Simulation summary

At the HSE06 level, trigonal LiLuSTe [P3m1] shows a unit cell volume (4 atoms) of 102.5 Å³ and a volume per atom of 25.63 Å³.

At the r2SCAN+rVV10 level, monoclinic C10H18O6 [P21/c] shows a cell volume of 479.4 Å³ and a number of formula units Z of 2.

At the PBEsol level, tetragonal MgHfN2 [I41/amd] shows a conventional cell volume (Z = 4) of 177.5 Å³ and a volume per atom of 11.09 Å³.

At the r2SCAN level, tetragonal FeNiAl2 [P4/mmm] shows a volume of the conventional unit cell (Z = 1) of 46.25 Å³ and a volume per atom of 11.56 Å³.

At the SevenNet-l3i5+D3(BJ) (machine-learned potential) level, monoclinic MgThI2Br4 [C2/m] shows a unit-cell volume (Z = 2) of 588.5 Å³ and a volume per atom of 36.78 Å³.

At the r2SCAN level, triclinic Rb2MgWO2(AsO4)2 [P1] shows a conventional cell volume (64 atoms) of 1002 Å³ and a volume per atom of 15.65 Å³.

According to PBE, cubic boron arsenide [F-43m] has a unit-cell volume of 112.0 Å³ and a number of atoms in the cell of 8.

At the r2SCAN level, triclinic Ca2TiSe4 [P1] shows a cell volume V (77 atoms) of 1961 Å³ and a volume per atom of 25.47 Å³.